First-principles data

formula & space group & functional & volume [Å³/atom] \\
\hline
Cu2 O4 Si1 & I-42d & DFT-PBEsol & 11.1 \\